Computed values

## Ba<sub>2</sub>CrNbO<sub>6</sub> (P6<sub>3</sub>/mmc)
r2SCAN+U results
mean linear thermal expansion at 300 K: 9.4 ppm/K
mean linear thermal expansion from 300 to 1000 K: 10.5 ppm/K
fully quasi harmonic thermal expansion at 300 K: 9.8 ppm/K
mean Gruneisen parameter at 300 K: 1.66
thermal pressure at 300 K: 4.1 MPa/K
zero point swelling: 0.65 % of volume

## Pb<sub>2</sub>O<sub>3</sub> (P2<sub>1</sub>/c)
DFT-r2SCAN results
mean linear thermal expansion at 300 K: 7.1 ppm/K
mean linear thermal expansion from 300 to 1000 K: 8.0 ppm/K
fully quasi harmonic thermal expansion at 300 K: 7.4 ppm/K
mean Gruneisen parameter at 300 K: 0.71
thermal pressure at 300 K: 1.6 MPa/K
zero point swelling: 0.47 % of volume

## HfTiO<sub>4</sub> (P-1)
DFT-r2SCAN results
mean linear thermal expansion at 300 K: 5.2 ppm/K
fully quasi harmonic thermal expansion at 300 K: 5.6 ppm/K
mean Gruneisen parameter at 300 K: 0.91
thermal pressure at 300 K: 2.6 MPa/K
zero point swelling: 0.59 % of volume
volume at 300 K: 10.95 Å³/atom

## tetragonal Zr<sub>2</sub>Cu
DFT-r2SCAN results
mean linear thermal expansion at 300 K: 8.8 ppm/K
mean linear thermal expansion from 300 to 1000 K: 9.1 ppm/K
fully quasi harmonic thermal expansion at 300 K: 9.1 ppm/K
electrons part of thermal expansion: 0.1 ppm/K
mean Gruneisen parameter at 300 K: 1.42
thermal pressure at 300 K: 3.0 MPa/K